Calculated properties

| Formula | Symmetry | Theory | Result |
|---|---|---|---|
| TlIBrF | P2$_{1}$/m | rev-vdW-DF2 | volume of the conventional unit cell 247.7 Å³; number of atoms in the cell 8; volume per atom 30.96 Å³ |
| L10 IrTa | - | DFT-PBE | volume of the conventional unit cell 32.22 Å³; number of atoms in the cell 2; volume per atom 16.11 Å³ |
| Mg4La5Y3 | I4/mmm | r²SCAN+SOC | volume of the conventional unit cell (24 atoms) 763.8 Å³ |
| W$_{7}$MnSi$_{16}$O$_{48}$ | C2 | r²SCAN+U | volume of the conventional unit cell (144 atoms) 1764 Å³ |